- Pb3SnSeTe3 (P4/mmm): GFN1-xTB (tight binding) unit cell volume (8 atoms) 223.3 Å³, volume per atom 27.91 Å³
- WMoSi4 (Cmme): CHGNet 0.3.0 (machine-learned potential) unit cell volume (24 atoms) 327.4 Å³
- CsCl-type HfOs: PET-OMat-S (machine-learned potential) cell volume (Z = 1) 34.57 Å³
- K₄BaV₂S₈ (Ibam, no. 72): r²SCAN+rVV10 volume of the unit cell (60 atoms) 1607 Å³, volume per atom 26.78 Å³
- BaMg4GeAs2 (P4/mmm): r²SCAN unit cell volume (8 atoms) 195.0 Å³
- Hg2Mo3I8 (P-1): vdW-DF3-opt2 unit cell volume 880.1 Å³, number of formula units Z 2
- Ta₂TiIr (Fm-3m, no. 225): PET-MAD-S 1.6 (machine-learned potential) cell volume 259.8 Å³, number of formula units Z 4
- In₂SeS (P-6m2, no. 187): PBE+D3(BJ) cell volume V 223.4 Å³, number of atoms in the cell 8, volume per atom 27.92 Å³